DFT results

formula; space group; method; result
MoN3TiZr; #44; DFT-PBEsol; "unit cell volume 123.6 Å³; number of atoms in the cell 12"
CdGeNa2Se4; #7; r2SCAN+rVV10; "unit cell volume (16 atoms) 453.4 Å³; volume per atom 28.34 Å³"